formula	symmetry	case	method	remark	result
triclinic C10H10CuN2O4	P-1, No. 2	-	r²SCAN+rVV10	-	electron density of states mass 17 m_e; effective density of conduction states at 300 K 1.7e+21 per cm³; distance to the next conduction band of its spin 0.41 eV; hole density of states mass 21 m_e; effective density of valence states at 300 K 2.5e+21 per cm³; distance to the next valence band of its spin 0.35 eV
rhombohedral MgLa2TiO6 (magnesium lanthanum titanium oxide)	R-3, No. 148	-	r²SCAN	-	lowest optical phonon at the zone centre (negative if imaginary) -28.31 cm⁻¹; mean electronic relative permittivity 4.851; long-wavelength refractive index (mean over directions) 2.202; birefringence (extraordinary less ordinary index) -0.064
rosiaite (lead metaantimonate)	-	mobile holes (h⁺)	r²SCAN + spin-orbit coupling	-	Seebeck coefficient at 600 K (doping 1e+18 per cm³) 610 μV/K; Seebeck coefficient at 600 K (doping 1e+19 per cm³) 412 μV/K; Seebeck coefficient at 600 K (doping 1e+20 per cm³) 224 μV/K; Seebeck coefficient at 600 K (doping 1e+21 per cm³) 96 μV/K
tetragonal Sc2RuZnC (scandium ruthenium zinc carbide)	P4/mmm, No. 123	-	r²SCAN	-	colour CIELAB (L*) 77; colour CIELAB (a*) 0.00; colour CIELAB (b*) 4; colour CIELAB (C*) 4
α-platinum dioxide	P-3m1, No. 164	T = 300 K	r²SCAN+rVV10	-	frequency below which heat is carried (50%) 140 cm-1; frequency below which heat is carried (90%) 212 cm-1
orthorhombic alumina (Al2O3)	Pna21, No. 33	(010) surface, top layer O, then a half layer of O and Al, from the bulk band edges	HSE06	-	surface ionization energy 9.13 eV
monoclinic InAuAs2 (indium gold arsenide)	C2/m, No. 12	(010) surface, 7.4 Å thick layer	HSE06	-	calculated band gap 0.00 eV
trigonal KAgPdF6 (potassium silver palladium fluoride)	P312, No. 149	-	r²SCAN shifted to the HSE06 gap	-	onset of direct absorption at 1 per μm 2.89 eV; calculated onset above band gap 0.05 eV; onset of direct absorption at 10 per μm 2.90 eV; direct absorption at 589 nm 0.00 per μm; efficiency of an ideal solar cell 0.5 μm thick by direct absorption 3.9 %
trigonal Cs2LiScI6 (cesium lithium scandium iodide)	P-3m1, No. 164	conduction electrons	HSE06 + spin-orbit coupling	-	Seebeck coefficient at 300 K (doping 1e+18 per cm³) -580 μV/K; Seebeck coefficient at 300 K (doping 1e+19 per cm³) -384 μV/K; Seebeck coefficient at 300 K (doping 1e+20 per cm³) -204 μV/K; Seebeck coefficient at 300 K (doping 1e+21 per cm³) -85 μV/K
hexagonal Zr5MnBi3 intermetallic	P-62m, No. 189	-	r²SCAN	-	mean Bader basin volume (Zr) 17.7 Å³; mean Bader basin volume (Mn) 19.5 Å³; mean Bader basin volume (Bi) 30.9 Å³
trigonal ordered Zr0.75Ti0.25Zn2	P3m1, No. 156	-	r²SCAN	-	mean Bader charge (Zr) 1.16 e; mean Bader charge (Ti) 0.99 e; mean Bader charge (Zn) -0.56 e
orthorhombic TaFeRuPt intermetallic	Pmmm, No. 47	-	r²SCAN	-	electrons per atom (filled shells, Ta 5d) 3.9; band centre from the Fermi level (filled shells, Ta 5d) -3.29 eV; electrons per atom (filled shells, Fe 3d) 6.6; band centre from the Fermi level (filled shells, Fe 3d) -2.78 eV; electrons per atom (filled shells, Ru 4d) 7.4; band centre from the Fermi level (filled shells, Ru 4d) -2.61 eV
trigonal PoSe2	P-3m1, No. 164	-	HSE06+D3	-	volume 27.2 Å³/atom
monoclinic NiTi2O5 (nickel titanium oxide)	C2/c, No. 15	-	r²SCAN+U	-	rms displacement along one axis at 298 K (Ni) 0.066 Å; rms displacement along one axis at 298 K (Ti) 0.065 Å; rms displacement along one axis at 298 K (O) 0.073 Å
hexagonal HoHg2 intermetallic	P6/mmm, No. 191	-	r²SCAN	-	absorption of a small sphere in water (400 to 700 nm) 19 μm²/μm³; absorption of a small sphere in water (700 to 1350 nm) 5.9 μm²/μm³
hexagonal Li2Sb (lithium antimonide)	P-62c, No. 190	-	r²SCAN + spin-orbit coupling	The undoped crystal's own electrons and holes change the coefficient by 10 μV/K or more up to 10²¹ per cm³ at 300 K, up to 10²¹ at 600 K and up to 10²¹ at 900 K, and the second set's often at heavier doping and lower temperature too. Those values, of which some even have their sign reversed, hang on the overlap, and on giving electrons and holes the same relaxation time. r2SCAN can close a real gap. HSE06 gives these bands no gap	undoped Seebeck coefficient (a, 300 K) 37 μV/K; undoped Seebeck coefficient (a, 600 K) 71 μV/K; undoped Seebeck coefficient (a, 900 K) 97 μV/K; undoped Seebeck coefficient (c, 300 K) 8 μV/K; undoped Seebeck coefficient (c, 600 K) -2 μV/K; undoped Seebeck coefficient (c, 900 K) -14 μV/K
trigonal O6SbSrTa	P-31c, No. 163	mobile holes (h⁺)	r²SCAN + spin-orbit coupling	The holes are so heavy that they may hop rather than move in bands, which the calculation assumes	Seebeck coefficient at 300 K (doping 1e+18 per cm³) 774 μV/K; Seebeck coefficient at 300 K (doping 1e+19 per cm³) 575 μV/K; Seebeck coefficient at 300 K (doping 1e+20 per cm³) 378 μV/K; Seebeck coefficient at 300 K (doping 1e+21 per cm³) 189 μV/K
monoclinic CrNO5Ta2	C2/m, No. 12	-	r²SCAN+U	-	calculated band gap 2.08 eV
P-43m Cu3NbS4(110) on Fm-3m NaCl(110), fit 2	-	-	r²SCAN+rVV10	-	shortest distance across 2.20 Å
HP3-silicon disulfide	-	conduction electrons	r²SCAN + spin-orbit coupling	-	Seebeck coefficient at 600 K (doping 1e+18 per cm³) -566 μV/K; Seebeck coefficient at 600 K (doping 1e+19 per cm³) -373 μV/K; Seebeck coefficient at 600 K (doping 1e+20 per cm³) -210 μV/K; Seebeck coefficient at 600 K (doping 1e+21 per cm³) -98 μV/K
rutile tin dioxide	-	-	r²SCAN	-	band gap's slope at 300 K (by vibrations at a fixed lattice) -0.40 meV/K; band gap's zero point shift (by vibrations at a fixed lattice) -304 meV; band gap's shift at 300 K (by vibrations at a fixed lattice) -365 meV
D022-Al3Mg	-	-	PBEsol	-	elastic constant C13 49.11 GPa; elastic constant C33 107.5 GPa; elastic constant C44 37.97 GPa; Poisson's ratio (Hill average) 0.286; longitudinal speed of sound in a polycrystal 6.799 km/s; transverse speed of sound in a polycrystal 3.719 km/s
monoclinic HfTi2TaN4 (hafnium titanium tantalum nitride)	P2/m, No. 10	-	r²SCAN	-	bulk modulus 295 GPa
D019 InNi3	-	Pt_Ni, 1 out of 18	MS1	-	density of states within about 0.4 eV of the Fermi level 0.621 states/eV per atom; spin polarisation near the Fermi level -36.72 %; largest spin moment on one atom 0.543 μB